HSE06 hybrid DFT predicts that manganese cobalt germanide (MnCo₂Ge) (space group #225) has a cell volume (16 atoms) of 188.3 Å³ and a volume per atom of 11.77 Å³.

PET-MAD-S 1.6 (machine-learned potential) predicts that Mg₂Zn₃Se₂Te₃ (space group #160) has a cell volume (hexagonal axes) of 836.8 Å³ and a number of atoms in the cell of 30.

GGA-PBE gives In₂AlSbAs₂ (space group #8) a cell volume of 353.8 Å³ and a number of atoms in the cell of 12.

r2SCAN meta-GGA gives Mg₂Zn₂SiGeS₈ (space group #12) a cell volume of 537.8 Å³ and a number of formula units Z of 2.

HSE12+SOC predicts that Mo₂CSi (space group #25) has a cell volume of 50.12 Å³ and a number of formula units Z of 1.

r2SCAN meta-GGA predicts that potassium oxide (K₆O) (space group #164) has a cell volume of 342.3 Å³ and a number of atoms in the cell of 7.

PET-MAD-S 1.6 (machine-learned potential) gives niobium nitride (Nb₄N₅) (space group #87) a cell volume of 202.0 Å³, a number of atoms in the cell of 18 and a volume per atom of 11.22 Å³.

r2SCAN meta-GGA gives La3Cu2Sn3 (space group Cmcm) a cell volume (Z = 4) of 832.0 Å³.

r2SCAN+rVV10 gives the Ag-Cu-Zn-Al compound AgCuZnAl (space group #216) a cell volume of 225.5 Å³, a number of formula units Z of 4 and a volume per atom of 14.09 Å³.

GGA-PBEsol predicts that barium magnesium silicide (Ba₂MgSi) (space group #38) has a cell volume (Z = 2) of 284.1 Å³.

GGA-PBE predicts that body-centered cubic metallic lead has a cell volume of 63.61 Å³ and a number of atoms in the cell of 2.

GGA-PBEsol gives Pd6AuLi (space group P4/mmm) a cell volume (8 atoms) of 116.2 Å³.

GGA-PBEsol gives Hf5TiC6 (space group C2/m) a cell volume (Z = 2) of 285.2 Å³.

rev-vdW-DF2 gives Sn8Se7S (space group Cm) a cell volume of 862.9 Å³, a number of formula units Z of 2 and a volume per atom of 26.96 Å³.

r2SCAN meta-GGA predicts that iron molybdenum selenide (FeMo₂Se₄) (space group #2) has a cell volume of 292.0 Å³, a number of formula units Z of 2 and a volume per atom of 20.86 Å³.

MACE-MPA-0 (machine-learned potential) gives Ga2Al3P4As (space group Imm2) a cell volume (20 atoms) of 425.3 Å³ and a volume per atom of 21.27 Å³.

r2SCAN meta-GGA predicts that the Sc-Mg-Au compound ScMg₂Au₃ (space group #164) has a cell volume (12 atoms) of 217.6 Å³.

rVV10+SOC predicts that BaSi₂ (barium disilicide) (space group #191) has a cell volume of 77.64 Å³, a number of atoms in the cell of 3 and a volume per atom of 25.88 Å³.

GFN1-xTB (tight binding) gives SbB₅P₆ (space group #38) a cell volume of 409.3 Å³, a number of atoms in the cell of 24 and a volume per atom of 17.05 Å³.

r2SCAN meta-GGA predicts that cesium vanadium bismuth selenide (CsV₃Bi₄Se) (space group #191) has a cell volume (9 atoms) of 268.0 Å³ and a volume per atom of 29.78 Å³.

GGA-PBEsol predicts that cubic barium tin oxide has a cell volume of 70.18 Å³, a number of atoms in the cell of 5 and a volume per atom of 14.04 Å³.

GGA-PBEsol gives Li₂Zn₂AsP (space group #8) a cell volume of 370.8 Å³, a number of formula units Z of 4 and a volume per atom of 15.45 Å³.

r2SCAN meta-GGA gives barium aluminum oxide (Ba₄Al₆O₁₃) (space group #5) a cell volume of 763.1 Å³, a number of formula units Z of 2 and a volume per atom of 16.59 Å³.

r2SCAN+rVV10 predicts that PdB2S4 (space group P42/mnm) has a cell volume of 219.9 Å³ and a number of formula units Z of 2.

MS-B86bl predicts that the Ni-Co-Al compound NiCoAl₄ (space group #156) has a cell volume of 81.87 Å³ and a number of atoms in the cell of 6.

BEEF-vdW gives LaPdP (space group I41md) a cell volume of 259.6 Å³ and a number of formula units Z of 4.

PET-OMat-S (machine-learned potential) gives BaSiS₃ (space group #12) a cell volume of 525.5 Å³ and a number of formula units Z of 4.

GGA-PBEsol predicts that Hg₄Te₃Se (space group #215) has a cell volume of 265.4 Å³ and a number of formula units Z of 1.

MACE-MPA-0 (machine-learned potential) gives Pb₂BiAsO₆ (space group #123) a cell volume (Z = 1) of 150.6 Å³.

SevenNet-0 (machine-learned potential) predicts that the Mo-Ir-Ni compound Mo₅Ir₄Ni (space group #123) has a cell volume of 148.3 Å³ and a number of atoms in the cell of 10.

r2SCAN+rVV10 gives barium mercury telluride (Ba₃HgTe₃) (space group #129) a cell volume of 565.3 Å³ and a number of atoms in the cell of 14.

GGA-PBEsol predicts that the Pd-Au-Cu compound Pd₅AuCu₂ (space group #139) has a cell volume (16 atoms) of 226.1 Å³.